First-principles data

formula & space group & theory & result \\
\hline
Ba3Ca4Sn4 & Immm & DFT (r2SCAN) & volume of the conventional unit cell 807.0 Å³; number of formula units Z 2 \\
delafossite silver indium oxide & - & mBEEF & volume of the conventional unit cell (hexagonal axes) 180.1 Å³; number of atoms in the cell 12; volume per atom 15.01 Å³ \\
C4 Ta1 Ti5 & P3m1 & r2SCAN+D3(BJ)-ATM & volume of the conventional unit cell (Z = 1) 123.1 Å³ \\
Cu1 F2 O2 Pb1 Sr1 & Cmcm & r2SCAN+rVV10 & volume of the conventional unit cell 407.1 Å³; number of atoms in the cell 28 \\
Al1 Ba1 Rh1 Zr1 & F$\bar{4}$3m & PET-OMat-S (machine-learned potential) & volume of the conventional unit cell (16 atoms) 343.2 Å³; volume per atom 21.45 Å³ \\
O6 Pb1 Sr1 Ti2 & I4mm & DFT (PBEsol) & volume of the conventional unit cell 241.9 Å³; number of atoms in the cell 20 \\
chalcopyrite silver aluminum disulfide & - & r2SCANh & volume of the conventional unit cell (16 atoms) 339.5 Å³ \\
LiBiO2(OH)2 & Pm & r2SCAN+D4 & volume of the conventional unit cell (Z = 1) 83.20 Å³ \\
TlLuSe2 & R-3m & r2SCAN+rVV10 & volume of the conventional unit cell (hexagonal axes, 12 atoms) 328.8 Å³ \\
AgAlTe2 & Amm2 & DFT (r2SCAN) & volume of the conventional unit cell (Z = 8) 997.0 Å³ \\
hexagonal MnCoGe & P6$_{3}$/mmc & PET-OMat-S (machine-learned potential) & volume of the conventional unit cell (Z = 2) 73.82 Å³ \\
CuC4N3 & P1 & r2SCAN+D4 & volume of the conventional unit cell 221.3 Å³; number of formula units Z 2 \\
Ca1 Hg3 La2 & P4/mmm & DFT (PBEsol) & volume of the conventional unit cell 165.3 Å³; number of formula units Z 1 \\
Cd1 Hg1 Se3 Zn1 & P3m1 & DFT (PBEsol) & volume of the conventional unit cell 158.3 Å³; number of atoms in the cell 6 \\
YbNi4Au & F-43m & DFT (r2SCAN) & volume of the conventional unit cell (24 atoms) 327.1 Å³; volume per atom 13.63 Å³ \\
Mo2 N4 Ta1 W1 & Amm2 & rMS-RPBEl & volume of the conventional unit cell (16 atoms) 165.2 Å³ \\